First-principles data

Formula	Symmetry	Case	Method	Remark	Seebeck coefficient (1e+18 cm⁻³ doping, 300 K) [μV K⁻¹]	Seebeck coefficient (1e+19 cm⁻³ doping, 300 K) [μV K⁻¹]	Seebeck coefficient (1e+20 cm⁻³ doping, 300 K) [μV K⁻¹]	Seebeck coefficient (1e+21 cm⁻³ doping, 300 K) [μV K⁻¹]
Ba(C2H2O4)(C2O4)·2H2O	C2/c	mobile electrons	HSE06 + spin-orbit coupling	The electrons are so heavy that they may hop rather than move in bands, which the calculation assumes	-775	-576	-377	-172